DFT results

orthorhombic K2V2Br5F (Pmn21); r²SCAN; magnetic moment: 0.00 μB per formula unit
rhombohedral MnCo4Te6 (R-3); GGA-PBEsol (remark: not the ground state); net moment per formula unit: 3.29 μB
rhombohedral ZnNi5 (R32); GGA-PBEsol (remark: another spin order may be lower); magnetic moment: 1.97 μB per formula unit
monoclinic AgCr3O8 (C2/m); r2SCAN+rVV10; total spin moment per formula unit: 0.00 μB
orthorhombic Na2Cu3O4 (Pnma); r2SCANh (remark: the magnetic order is undecided); total spin moment per formula unit: 1.00 μB
K2ZnGeO4 (Pca21); r²SCAN; total magnetic moment per formula unit: 0.00 μB
rhombohedral MgTi(BO3)2 (R-3); r2SCANh; total magnetic moment: 0.00 μB per formula unit
monoclinic K3GeTe3 (C2/m); r²SCAN; magnetic moment: 0.00 μB per formula unit
orthorhombic Co3PdPt2 (Amm2); GGA-PBEsol (remark: another spin order may be lower); total spin moment: 6.79 μB per formula unit
tetragonal Ho5RhAu9 (I4mm); r²SCAN (remark: 4f moments left out); net moment per formula unit: 0.00 μB
AtBr (Pnma); HSE06+D3; total spin moment: 0.00 μB/formula unit
Y4Zr3O12 (P-1); r2SCAN+rVV10; magnetic moment: 0.00 μB per formula unit
tetragonal CeHfO4 (P-4m2); r²SCAN; magnetic moment per formula unit: 0.00 μB
cubic Gd3InO6 (Ia-3); r2SCAN+rVV10; total magnetic moment: 0.00 μB/formula unit
Ti5RhGa2 (I4/mmm); r²SCAN; total spin moment: 0.00 μB per formula unit
rhombohedral MoSiN3H (R3m); r2SCAN+D4; net moment: 0.00 μB/formula unit
TaNb3V4O20 (Pm); r²SCAN; net magnetic moment per formula unit: 0.00 μB
cubic YPd3H (Pm-3m); r2SCAN+rVV10; total magnetic moment: 0.00 μB/formula unit
rhombohedral Zn5Se4S (R3m); r²SCAN; magnetic moment per formula unit: 0.00 μB
Ruddlesden-Popper barium orthostannate; r²SCAN; magnetic moment: 0.00 μB/formula unit
tetragonal Fe5GeB2 (I4/mcm); r²SCAN; net moment per formula unit: 11.66 μB
tetragonal Pu2Pt2In (P4/mbm); r²SCAN (remark: not the ground state); net magnetic moment: 10.24 μB/formula unit
monoclinic La2Al3I12Br3 (C2); r²SCAN; net moment per formula unit: 0.00 μB
LaSmSiO5 (C2/m); r²SCAN (remark: 4f moments left out); magnetic moment: 0.00 μB/formula unit